Computed values

[r2SCAN meta-GGA] CaBi₃O₄Te₂ in Amm2, orthorhombic: net magnetization = 0.00 Bohr magnetons per atom
[r2SCAN meta-GGA] Li7PH4 in I4/mmm: net magnetization = 0.00 Bohr magnetons per atom
[r2SCAN+U+rVV10] 1T-ferrous iodide: net magnetization = 0.00 Bohr magnetons per atom
[r2SCAN meta-GGA] Tl2SiTe3 in P-1: net magnetization = 0.00 Bohr magnetons per atom
[r2SCAN meta-GGA] Na5C2H3Cl5 in P2/m: net magnetization = 0.00 Bohr magnetons per atom
[HSE06 hybrid DFT] Li₂AuSb in F-43m, cubic: net magnetization = 0.00 Bohr magnetons per atom
[r2SCAN meta-GGA] potassium triselenide in P2₁2₁2, orthorhombic: net magnetization = 0.00 Bohr magnetons per atom
[r2SCAN meta-GGA] LaAg₂Sn₂ in I4/mmm, tetragonal: net magnetization = 0.00 Bohr magnetons per atom
[r2SCAN+rVV10] LaThN₂Br in I4mm, tetragonal: net magnetization = 0.00 Bohr magnetons per atom
[DFT (PBE)] HfReSi in P-62m, hexagonal: net magnetization = 0.00 Bohr magnetons per atom
[r2SCAN+rVV10] AlSb₂Te₂Cl₄ in P-1, triclinic: net magnetization = 0.00 Bohr magnetons per atom
[r2SCAN meta-GGA] ScOsGaAl in P4/nmm: net magnetization = 0.00 Bohr magnetons per atom